First-principles data

optB88-vdW run on tetragonal SnO, 2D sheet, layer count 3 finished: cleavage energy = 0.48 J m-2